[PBEsol] Pt3Si (space group Pm-3m): volume of the unit cell (Z = 1) = 57.72 Å³, volume per atom = 14.43 Å³
[PET-OMat-S (machine-learned potential)] Cu2PbTe3 (space group Imm2): volume of the unit cell (Z = 2) = 364.2 Å³, volume per atom = 30.35 Å³
[r2SCAN] Ba2HfO4 (space group I4/mmm): volume of the unit cell (Z = 2) = 234.0 Å³
[HSE06] La4Mg3O9 (space group Cmc21): volume of the unit cell (64 atoms) = 872.3 Å³
[r2SCAN] ScPdAgZn (space group F-43m): volume of the unit cell (16 atoms) = 264.9 Å³
[r2SCAN] CaRuB2 (space group Pnma): volume of the unit cell = 198.4 Å³, number of formula units Z = 4
[r2SCAN] La3Ir2Pd2Si4 (space group Immm): volume of the unit cell (22 atoms) = 438.9 Å³
[r2SCAN] Cs2K2BeAs2 (space group R-3m): volume of the unit cell (hexagonal axes, 21 atoms) = 825.2 Å³, volume per atom = 39.29 Å³
[PET-OMAD-S (machine-learned potential)] YAl3O6 (space group R3): volume of the unit cell (hexagonal axes, Z = 3) = 289.0 Å³, volume per atom = 9.632 Å³
[r2SCAN] Na2Al2As3 (space group P21/c): volume of the unit cell (Z = 8) = 1273 Å³
[LAK] ZrTaCN (space group R3m): volume of the unit cell (hexagonal axes, 12 atoms) = 143.4 Å³, volume per atom = 11.95 Å³
[BLYP] BeCdSe2 (space group Pmn21): volume of the unit cell (Z = 2) = 191.2 Å³, volume per atom = 23.89 Å³
[PBE] cubic perovskite strontium hafnium oxide: volume of the unit cell (Z = 1) = 70.34 Å³
[rigid-ion Morse (force field)] Zr3TiSi4O16 (space group C2): volume of the unit cell = 474.7 Å³, number of formula units Z = 2
[r2SCAN] Ag5Pb2O6 (space group Cm): volume of the unit cell = 437.6 Å³, number of formula units Z = 2, volume per atom = 16.83 Å³
[HSE06] β-MoB (space group Cmcm): volume of the unit cell (8 atoms) = 81.18 Å³